According to r2SCAN with HSE06 band edges, an antimony monovacancy in orthorhombic AgNiSbS3 (P212121, orthorhombic) (defect formation energy minimized over growth conditions) has a formation energy with Fermi level at valence band top (charge +1) of 1.67 eV, a formation energy with Fermi level at valence band top (charge -1) of 2.53 eV, a formation energy with Fermi level at valence band top (charge -2) of 3.99 eV and a formation energy with Fermi level at valence band top (charge -3) of 5.46 eV. According to r²SCAN, PTeO5 (Pnma) has an absorption of a small sphere in water (400 to 700 nm) of 4.6 μm²/μm³ and an absorption of a small sphere in water (700 to 1350 nm) of 20 μm²/μm³. According to r²SCAN, tetragonal SrMn2AsP (I4mm, tetragonal) has a distance to the next valence band of its spin of 0.16 eV. At the r²SCAN level, trigonal RbLiCrO4 (P31c, trigonal) shows an electron Frohlich coupling of 13.2, a hole Frohlich coupling of 7.76 and a mean longitudinal polar phonon of 40 meV. At the r²SCAN level, hexagonal LuPtIn (P-62m, hexagonal) shows a states at the Fermi level of 0.67 per eV per atom. At the the study of adsorption in HSE06+D4 (starting from r2SCAN+rVV10's structures) level, the orthorhombic Cs5RbPtTe2 (001) surface (Pnma, orthorhombic) shows an adsorption energy of H by HSE06+D4 of -0.23 eV. At the r²SCAN level, rhombohedral Sn2AsS (R-3m, rhombohedral) shows an electrons per atom (filled shells, Sn 5s) of 1.7, a band centre from the Fermi level (filled shells, Sn 5s) of -6.20 eV, an electrons per atom (filled shells, Sn 5p) of 1.9, an electrons per atom (filled shells, As 4s) of 1.6, a band centre from the Fermi level (filled shells, As 4s) of -10.82 eV and an electrons per atom (filled shells, As 4p) of 3.7. According to r²SCAN, hexagonal BaLa4Si3O13 (P63, hexagonal) has a strongest infrared line of 903 cm-1, a strongest infrared line's intensity of 4532 km/mol, a total infrared intensity of 16722 km/mol and a highest polar longitudinal frequency of 982 cm-1. At the r²SCAN level, tetragonal Ge (germanium) (P43212, tetragonal) (remark: signs depend on the cell's orientation) shows an electrons' part of the Pockels coefficient (r41) of 0.00 pm/V. At the r2SCAN with HSE06 band edges level, a nitrogen monovacancy in hexagonal ZnWN2 (P63/mmc, hexagonal) shows a unpaired electrons (charge +1) of 0.00, a unpaired electrons (charge 0) of 1, a unpaired electrons (charge -1) of 2 and a unpaired electrons (charge -2) of 1. At the r²SCAN level, a neutral copper monovacancy in monoclinic LaCuSe2 (P21/c, monoclinic) (Cu-rich regime) shows a unrelaxed formation energy of 0.45 eV. At the r²SCAN level, monoclinic Y2PtZn (P21/m, monoclinic) shows an elastic constant (C46) of -3.9 GPa. According to PBEsol+DMFT, trigonal NaFeO6Br (P312, trigonal) has a largest lasting moment of a d shell in the paramagnet of 1.939 μB and a largest instantaneous moment of a d shell of 2.280 μB. At the r²SCAN level, tetragonal V3Cr5Ag2 (P4/mmm, tetragonal) shows a largest atomic moment of 3.23 μB, a magnetisation of 0.26 T and a size of the spin polarisation at Fermi level of 53 %. According to r2SCAN+SOC, ScVSn (P4/nmm) has an orbital moments (spins along c, V) of -0.030 μB and an orbital moments (spins along a, V) of -0.029 μB. According to r2SCAN+rVV10, monoclinic Rb2NpS3 (C2/m, monoclinic) has a formation energy of -1.73 eV per atom.